According to r2SCAN+rVV10, AlB2N3 [C2/m] (pressure: 1.5 GPa) has a longest distance from N to its first shell of neighbours of 1.513 Å and a change in volume of -3.597 %.